At the LDA level, cubic NaNbO$_3$ shows a conventional cell volume (Z = 1) of 59.16 Å³.
According to PBEsol, La$_3$NiRu$_2$Sn$_3$ [P$\bar{6}$2m] has a cell volume of 195.4 Å³ and a number of atoms in the cell of 9.
At the PBEsol level, Ag$_5$Ba$_2$LaSSe$_5$ [Cm] shows a unit cell volume (28 atoms) of 694.5 Å³.
At the LDA level, Cu [Fm$\bar{3}$m] shows a unit-cell volume (4 atoms) of 43.41 Å³ and a volume per atom of 10.85 Å³.
According to PET-OMat-S+D3(BJ) (machine-learned potential), Rb3NaAu2BiSb [Pm] has a conventional cell volume (Z = 1) of 274.3 Å³.
At the PET-MAD-S 1.6 (machine-learned potential) level, CaMg$_2$NZn [P4/mmm] shows a cell volume V (5 atoms) of 88.43 Å³.
According to PBEsol, IrMoPt$_8$ [P4/m] has a conventional cell volume (10 atoms) of 148.8 Å³.
At the vdW-DF-cx level, C$_2$YZr [P4/mmm] shows a cell volume (4 atoms) of 56.84 Å³.
At the r2SCAN level, TlCoCrO6 [P312] shows a unit cell volume (Z = 1) of 97.46 Å³.
At the PBE level, C$_2$MoSi [P3m1] shows a volume of the conventional unit cell of 92.71 Å³ and a number of formula units Z of 2.
According to PBEsol, CuNb$_2$ [P6$_3$/mmc] has a conventional cell volume (Z = 2) of 93.57 Å³.
According to r2SCAN, YSc3 [P63/mmc] has a conventional cell volume (8 atoms) of 216.5 Å³ and a volume per atom of 27.06 Å³.
At the PBEsol level, AsAuCa [Amm2] shows a cell volume (6 atoms) of 133.1 Å³.
At the rVV10 level, 2H-Te$_2$W shows a unit cell volume of 160.9 Å³, a number of formula units Z of 2 and a volume per atom of 26.82 Å³.
At the PBEsol level, Nb$_2$VW$_9$ [Immm] shows a cell volume V (Z = 2) of 377.0 Å³.
At the PET-OMAD-S (machine-learned potential) level, AlGa$_2$PSb$_2$ [P3m1] shows a unit cell volume (6 atoms) of 154.7 Å³ and a volume per atom of 25.78 Å³.